Simulation summary

DFT (r2SCAN) run on Al2La5Rh3 (I213) finished: net magnetization = 0.13 Bohr magnetons per atom
DFT (r2SCAN) run on CoIr2Ru (P4/mmm) finished: net magnetization = 0.54 Bohr magnetons per atom